{"compound": "SrCu2O4", "space_group": "I41/a", "system": "electrons", "method": "r2SCAN + SOC", "remark": "The undoped crystal's own electrons and holes change the coefficient by 10 μV/K or more up to 10¹⁸ per cm³ at 600 K and up to 10¹⁹ at 900 K, and the second set's often at heavier doping and lower temperature too. Those values hang on the gap, and on giving electrons and holes the same relaxation time. r2SCAN usually makes a gap too narrow. HSE06 gives these bands a gap of 2.30 eV; The electrons are so heavy that they may hop rather than move in bands, which the calculation assumes", "highest power factor over relaxation time (300 K) [×10¹⁰ W/(m K² s)]": 8.7, "highest power factor over relaxation time (600 K) [×10¹⁰ W/(m K² s)]": 14, "highest power factor over relaxation time (900 K) [×10¹⁰ W/(m K² s)]": 16}
{"compound": "SrZn2Ge2", "space_group": "P4/nmm", "system": "(100) surface, 4.3 Å film", "method": "HSE", "work function [eV]": 3.8}
{"compound": "La4 O12 Zr3", "space_group": "#2", "method": "r²SCAN", "electronic permittivity": 4.36, "ionic permittivity": 18.1, "refractive index": 2.09, "birefringence": 0.056, "reflectance below the gap": 0.124, "electronic polarisability [Å³ per formula unit]": 35.9}
{"compound": "Ca1 O3 Ta1", "space_group": "#127", "method": "LDA", "elastic Debye temperature [K]": 486.8}
{"compound": "Ag2 Au1 Mg3 Y3", "space_group": "#189", "method": "r²SCAN", "states at Fermi level with spin-orbit coupling [per eV per atom]": 0.82}
{"compound": "GaTaO4", "space_group": "Pnc2", "method": "r²SCAN", "elastic constant (C11) [GPa]": 361, "elastic constant (C12) [GPa]": 168, "elastic constant (C13) [GPa]": 118, "elastic constant (C22) [GPa]": 355, "elastic constant (C23) [GPa]": 176, "elastic constant (C33) [GPa]": 307}
{"compound": "Pd1 Y3 Zn8", "space_group": "#160", "method": "r²SCAN", "width of hyperbolic range [eV]": 0.00, "mean interband ε2 from 800 to 2500 nm": 47}
{"compound": "InO (indium(II) oxide)", "space_group": "#139", "system": "electrons", "method": "HSE06 + SOC", "Seebeck coefficient at 900 K (doping 1e+18 per cm³) [μV/K]": -428, "Seebeck coefficient at 900 K (doping 1e+19 per cm³) [μV/K]": -236, "Seebeck coefficient at 900 K (doping 1e+20 per cm³) [μV/K]": -85}
{"compound": "As1 Hg1 Sb1", "space_group": "#160", "system": "electrons", "method": "HSE06 + SOC", "Seebeck coefficient at 300 K (doping 1e+18 per cm³) [μV/K]": -18, "Seebeck coefficient at 300 K (doping 1e+19 per cm³) [μV/K]": -18, "Seebeck coefficient at 300 K (doping 1e+20 per cm³) [μV/K]": -18, "Seebeck coefficient at 300 K (doping 1e+21 per cm³) [μV/K]": -21}
{"compound": "Y2ScPtAu2In3", "space_group": "Amm2", "method": "r²SCAN", "interband ε2 (0.5 eV)": 17, "interband ε2 (0.75 eV)": 18, "interband ε2 (1 eV)": 32, "interband ε2 (1.25 eV)": 24, "interband ε2 (1.5 eV)": 24, "interband ε2 (2 eV)": 21}
{"compound": "AgGa2Se4", "space_group": "P-42m", "system": "neutral Se vacancy, 28-atom cell", "method": "HSE", "density of states within about 0.4 eV of the Fermi level [states/eV per atom]": 0.295}
{"compound": "Ag1 S3 Sc1 Sn1", "space_group": "#63", "method": "r²SCAN", "volume [Å³/atom]": 23}
{"compound": "SnSe2", "space_group": "Fd-3m", "system": "holes", "method": "HSE06 + SOC", "Seebeck coefficient at 300 K (doping 1e+18 per cm³) [μV/K]": 715, "Seebeck coefficient at 300 K (doping 1e+19 per cm³) [μV/K]": 517, "Seebeck coefficient at 300 K (doping 1e+20 per cm³) [μV/K]": 320, "Seebeck coefficient at 300 K (doping 1e+21 per cm³) [μV/K]": 126}
{"compound": "monoclinic Gd2MoO6", "method": "r²SCAN", "formation energy [eV/atom]": -3.1}
{"compound": "As3 Ba1", "space_group": "#12", "method": "PET-OMat-S (machine-learned potential)", "formation energy [eV/atom]": -0.6}
{"compound": "Ag1 Br3 Ra1", "space_group": "#12", "method": "r2SCAN+rVV10", "electron density of states mass [m_e]": 0.32, "effective density of conduction states at 300 K [per cm³]": 4.5e+18, "distance to the next conduction band [eV]": 1.19, "hole mass [m_e]": 1.3, "hole density of states mass [m_e]": 1.6, "effective density of valence states at 300 K [per cm³]": 4.9e+19}
{"compound": "Ba2 Mg1 S3", "space_group": "#62", "method": "HSE", "electronic permittivity": 4.45, "refractive index": 2.11, "birefringence": 0.002, "reflectance below the gap": 0.127, "electronic polarisability [Å³ per formula unit]": 21.0}
{"compound": "Co5 Pt2", "space_group": "#12", "method": "r²SCAN", "bulk modulus [GPa]": 218}
{"compound": "Ba3W2O9", "space_group": "R-3c", "system": "W vacancy", "method": "r2SCAN with HSE06 band edges", "transition level below conduction band (+1/0) [eV]": 3.48, "transition level above valence band (0/-1) [eV]": 2.04, "transition level below conduction band (0/-1) [eV]": 2.97, "transition level above valence band (-1/-2) [eV]": 2.80, "transition level below conduction band (-1/-2) [eV]": 2.21}
{"compound": "boric oxide-II", "system": "vacant boron site", "method": "r2SCAN with HSE06 band edges", "transition level above valence band (+2/+1) [eV]": 0.89, "transition level below conduction band (+2/+1) [eV]": 9.74, "transition level above valence band (+1/0) [eV]": 1.55, "transition level below conduction band (+1/0) [eV]": 9.09, "transition level above valence band (0/-1) [eV]": 2.10, "transition level below conduction band (0/-1) [eV]": 8.54}
{"compound": "Ag2 Ge1 S1 Te2", "space_group": "#36", "method": "r2SCAN+rVV10 shifted to the HSE06 gap", "refractive index at long wavelengths": 3.29, "electronic permittivity": 10.8, "refractive index at 589 nm": 3.07, "birefringence at long wavelengths": 0.218, "birefringence at 589 nm": 0.122, "onset of direct absorption at 1 per μm [eV]": 1.01}
{"compound": "VWO2", "space_group": "R-3m", "method": "GGA-PBEsol", "lowest optical phonon at the zone centre (negative if imaginary) [cm⁻¹]": 138.7}
{"compound": "Cu1 Sm1 Sn1", "space_group": "#194", "method": "HSE", "remark": "4f levels left out", "calculated band gap [eV]": 0.0}
{"compound": "Fe5 Pd2 V1", "space_group": "#139", "method": "vdW-DF2", "remark": "doubtful", "density of states within about 0.4 eV of the Fermi level [states/eV per atom]": 0.964, "spin polarisation near the Fermi level [%]": -40.96, "largest spin moment on one atom [μB]": 2.201}
{"compound": "Ca2 Co2 Mg1", "space_group": "#71", "method": "HSE", "calculated band gap [eV]": 0.0}
{"compound": "NiAs-type barium monoxide", "observed": "BaO (Fm-3m): refractive index 1.98 (at 589 nm, made by fusion); BaO (rock salt, Fm-3m): refractive index 1.93", "method": "r2SCAN shifted to the HSE06 gap", "refractive index at 589 nm (across c)": 2.04, "refractive index at 589 nm (along c)": 2.05}
{"compound": "Ac1 Co1 O6 Rh1", "space_group": "#149", "method": "r2SCAN+U", "field gradient Vzz (Ac) [×10²¹ V/m²]": -25.4, "field gradient's asymmetry (Ac)": 0.00, "field gradient Vzz (O) [×10²¹ V/m²]": 5.28, "field gradient's asymmetry (O)": 0.83, "quadrupole coupling size (O) [MHz]": 3.27, "highest NQR line (O) [MHz]": 0.889}
{"compound": "Fr2Rh3Se4", "space_group": "Fmmm", "method": "r2SCAN+rVV10 shifted to the HSE06 gap", "refractive index at long wavelengths": 2.78, "electronic permittivity": 7.73, "refractive index at 589 nm": 3.51, "birefringence at long wavelengths": 0.324, "birefringence at 589 nm": 1.109, "onset of direct absorption at 1 per μm [eV]": 1.72}
{"compound": "Ba4MgSi2N6", "space_group": "Fddd", "system": "O on N's site, site 32h at 0.09 0.37 0.44", "method": "HSE", "remark": "further charges may be stable", "transition level above valence band (+1/0) [eV]": 2.53, "transition level below conduction band (+1/0) [eV]": 0.02}
{"compound": "CaAl2Si2O8", "space_group": "P-3c1", "system": "at 300 K", "observed": "CaAl2Si2O8 (anorthite, P-1): thermal conductivity 1.68 W/(m K) (average over directions), thermal conductivity 1.69 W/(m K) (293 K)", "method": "r²SCAN", "lattice thermal conductivity (a) [W/(m K)]": 11, "lattice thermal conductivity (b) [W/(m K)]": 11, "lattice thermal conductivity (c) [W/(m K)]": 6.4}
{"compound": "Ag15 In4 Zn1", "space_group": "#123", "method": "r²SCAN", "reflectance (450 nm) [%]": 70, "reflectance (550 nm) [%]": 84, "reflectance (633 nm) [%]": 86, "reflectance (650 nm) [%]": 87}
{"compound": "Ba4Nb4O11", "space_group": "P4/mmm", "method": "r2SCAN with the coupling to phonons", "Sommerfeld coefficient γ in r2SCAN [mJ/(mol K²)]": 12.03}